Computed values

Formula  Symmetry  Method  Result
orthorhombic Al8Sr3  No. 71  r2SCAN meta-GGA  colour CIELAB (L*) 80; colour CIELAB (a*) -2; colour CIELAB (b*) -1; colour CIELAB (C*) 2
trigonal MgPd3Sc2  No. 164  r2SCAN meta-GGA  colour CIELAB (L*) 72; colour CIELAB (a*) 4; colour CIELAB (b*) 13; colour CIELAB (C*) 14
Ba2CuO5Tl (Tl-1201)  -  r2SCAN meta-GGA  colour CIELAB (L*) 43; colour CIELAB (a*) 12; colour CIELAB (C*) 13
orthorhombic BaGa5Pd2  No. 71  r2SCAN meta-GGA  colour CIELAB (L*) 85; colour CIELAB (a*) -1; colour CIELAB (b*) 6; colour CIELAB (C*) 6
tetragonal InLa2OSc  No. 123  r2SCAN meta-GGA  colour CIELAB (L*) 77; colour CIELAB (a*) 0.00; colour CIELAB (b*) -1; colour CIELAB (C*) 1
tetragonal Al4CaPd2  No. 136  r2SCAN meta-GGA  colour CIELAB (L*) 84; colour CIELAB (a*) 0.00; colour CIELAB (b*) 5; colour CIELAB (C*) 5
monoclinic AlFe3  No. 10  r2SCAN meta-GGA  colour CIELAB (L*) 79; colour CIELAB (a*) 0.00; colour CIELAB (b*) 4; colour CIELAB (C*) 4
tetragonal Au5CuSi  No. 123  r2SCAN meta-GGA  colour CIELAB (L*) 87; colour CIELAB (a*) 3; colour CIELAB (b*) 15; colour CIELAB (C*) 15
triclinic AuGaSb  No. 2  r2SCAN meta-GGA  colour CIELAB (L*) 88; colour CIELAB (a*) 0.00; colour CIELAB (b*) 1; colour CIELAB (C*) 1
orthorhombic AgNTi2  No. 59  r2SCAN meta-GGA  colour CIELAB (L*) 77; colour CIELAB (a*) 1; colour CIELAB (b*) 3; colour CIELAB (C*) 3
orthorhombic CIrSr2  No. 71  r2SCAN+rVV10  colour CIELAB (L*) 69; colour CIELAB (a*) 3; colour CIELAB (b*) 4; colour CIELAB (C*) 5
tetragonal CuRh2Sb  No. 139  r2SCAN meta-GGA  colour CIELAB (L*) 77; colour CIELAB (a*) 0.00; colour CIELAB (b*) 6; colour CIELAB (C*) 6